First-principles data

Crystal	Symmetry	Method	Volume magnetization μ_0M [T]	Spin polarization at the Fermi level [%]
monoclinic Cr2NaSe4	P2/m	r²SCAN	0.39	67